{"formula": "HfCrN", "sg": "P4/nmm", "xc": "BEEF-vdW", "unit cell volume (6 atoms) [Å³]": 71.87}
{"formula": "monoclinic CuGaI4", "sg": "C2/m, no. 12", "xc": "PBE+D3(BJ)", "unit cell volume (12 atoms) [Å³]": 366.5}
{"formula": "alpha-PbO", "sg": "P4/nmm, no. 129", "xc": "DFT-LDA", "unit cell volume (Z = 2) [Å³]": 75.46}
{"formula": "rhombohedral SrCa3Ag6In2", "sg": "R3m, no. 160", "xc": "PET-MAD-S 1.6 (machine-learned potential)", "unit cell volume (hexagonal axes) [Å³]": 850.0, "number of formula units Z": 3}
{"formula": "rhombohedral ScAuH2F2", "sg": "R3m, no. 160", "xc": "rev-vdW-DF2", "unit cell volume (hexagonal axes) [Å³]": 244.7, "number of atoms in the cell": 18}
{"formula": "Ge2SiC3", "sg": "Cm", "xc": "DFT (PBEsol)", "unit cell volume [Å³]": 159.6, "number of atoms in the cell": 12}
{"formula": "hexagonal TiSiC2", "sg": "P63mc, no. 186", "xc": "DFT (PBE)", "unit cell volume [Å³]": 94.46, "number of atoms in the cell": 8, "volume per atom [Å³]": 11.81}
{"formula": "tetragonal HfZrV2Ge2", "sg": "P4mm, no. 99", "xc": "hybrid DFT (HSE06)", "unit cell volume [Å³]": 99.09, "number of formula units Z": 1}
{"formula": "tetragonal PtCu3", "sg": "P4/nmm, no. 129", "xc": "DFT (PBEsol)", "unit cell volume [Å³]": 98.75, "number of atoms in the cell": 8}
{"formula": "orthorhombic HfTa3Si2", "sg": "Fmm2, no. 42", "xc": "r2SCAN+SOC", "unit cell volume [Å³]": 396.2, "number of formula units Z": 4, "volume per atom [Å³]": 16.51}
{"formula": "Tl2Ga2AlAs5", "sg": "R3m", "xc": "DFT (PBEsol)", "unit cell volume (hexagonal axes) [Å³]": 767.0, "number of formula units Z": 3}
{"formula": "tetragonal TaWRu4Pt2", "sg": "I4/mmm, no. 139", "xc": "DFT-LDA", "unit cell volume (16 atoms) [Å³]": 226.4}
{"formula": "tetragonal Rb2HgO2", "sg": "I4/mmm, no. 139", "xc": "r2SCAN+D4", "unit cell volume (10 atoms) [Å³]": 240.7, "volume per atom [Å³]": 24.07}
{"formula": "orthorhombic CsFeF6", "sg": "Cmmm, no. 65", "xc": "r2SCAN+U", "unit cell volume (16 atoms) [Å³]": 270.6, "volume per atom [Å³]": 16.91}
{"formula": "trigonal KNaSbH", "sg": "P3m1, no. 156", "xc": "PET-OMAD-S (machine-learned potential)", "unit cell volume (Z = 1) [Å³]": 111.5, "volume per atom [Å³]": 27.89}
{"formula": "cubic SrClF", "sg": "F-43m, no. 216", "xc": "vdW-DF-C09", "unit cell volume [Å³]": 269.3, "number of formula units Z": 4}